DFT results

- CdSnPAs [I212121, No. 24]: r2SCAN meta-GGA volume of the unit cell 430.6 Å³, number of atoms in the cell 16
- VCr2 [Fd-3m, No. 227]: DFT-LDA volume of the unit cell 283.6 Å³, number of formula units Z 8, volume per atom 11.82 Å³
- Sm3Ni3Sb4 [I-43d, No. 220]: r2SCAN meta-GGA volume of the unit cell 874.0 Å³, number of atoms in the cell 40
- RbNb(PO4)2 [R-3, No. 148]: r2SCAN meta-GGA volume of the unit cell (hexagonal axes, 36 atoms) 559.4 Å³, volume per atom 15.54 Å³
- Hf2ZrTaSi2 [Fmm2]: TM volume of the unit cell 425.4 Å³, number of atoms in the cell 24
- Al2GeO5 [Pnma]: r2SCAN meta-GGA volume of the unit cell 351.4 Å³, number of formula units Z 4
- SnGe4Se5 [I4/mmm, No. 139]: MACE-MPA-0 (machine-learned potential) volume of the unit cell 474.6 Å³, number of formula units Z 2, volume per atom 23.73 Å³
- Zr3CuAu3Pb2 [P-62m]: optB88-vdW volume of the unit cell 185.6 Å³, number of formula units Z 1
- HfTi2GeO8 [P2/m, No. 10]: r2SCAN meta-GGA volume of the unit cell 127.9 Å³, number of formula units Z 1, volume per atom 10.66 Å³
- In2BiTe [R-3m, No. 166]: HSE06 hybrid DFT volume of the unit cell (hexagonal axes, Z = 3) 359.3 Å³
- CoNiGe4 [R-3m, No. 166]: r2SCAN meta-GGA volume of the unit cell (hexagonal axes, 18 atoms) 267.7 Å³
- Ga2Si2O7 [C2/m]: r2SCAN meta-GGA volume of the unit cell 228.6 Å³, number of atoms in the cell 22
- Zr2Co2Ga [Immm, No. 71]: r2SCAN meta-GGA volume of the unit cell (10 atoms) 159.8 Å³, volume per atom 15.98 Å³
- Fe6GaSi [P-6m2, No. 187]: DFT (PBEsol) volume of the unit cell 89.51 Å³, number of formula units Z 1, volume per atom 11.19 Å³
- LiRuF6 [R-3, No. 148]: r2SCAN meta-GGA volume of the unit cell (hexagonal axes, 24 atoms) 295.7 Å³
- WMo3S4Te4 [P-6m2, No. 187]: BEEF-vdW volume of the unit cell (12 atoms) 274.5 Å³, volume per atom 22.88 Å³